First-principles data

| Compound | Space group | Case | Theory | Cleaving energy [J/m²] |
|---|---|---|---|---|
| ordered GaTe<sub>0.5</sub>Se<sub>0.5</sub> | P6<sub>3</sub>mc, #186 | nanosheet, 1-layer | r2SCAN+D3(BJ) | 0.26 |
| Hf<sub>5</sub>SSe<sub>8</sub>Te | Cm, #8 | nanosheet, N = 2 layers | HSE06+D3 | 0.25 |